DFT results

MgOs2O6 (P42/mnm), start: r²SCAN by G₀W₀@r²SCAN → CBM spin splitting (G0W0, r²SCAN starting point) 0.00 eV, quasiparticle spin splitting of the VB edge in r²SCAN-based G_0W_0 0.00 eV